DFT results

[r2SCAN with HSE06 band edges] K4Er3ScO8 (potassium erbium scandium oxide) in R-3m, rhombohedral, K vacancy (VK), under growth conditions most conducive to the defect, on the 3a site at (0, 0, 0) (remark: further charges may be stable): formation energy with the Fermi level at midgap = -0.56 eV
[r2SCAN+rVV10 with HSE06 band edges] Rb2Zn2AsP in P-6m2, hexagonal, Al atom occupying a Zn lattice site (AlZn), 1f (2/3, 1/3, z) with z = 0.5, growth limit where the defect's ΔHf is lowest: formation energy with the Fermi level at midgap = 0.74 eV
[r2SCAN with HSE06 band edges] trigonal Dy2O3 in P-3m1, no. 164, Fe at the Dy position, in the growth that favours it most: formation energy with the Fermi level at midgap = 1.47 eV
[r2SCAN+rVV10 with HSE06 band edges] PtS2 (platinum sulfide) in R-3m, rhombohedral, P atom occupying a S lattice site (PS), in the growth limit that most favours this defect: formation energy with the Fermi level at midgap = 1.63 eV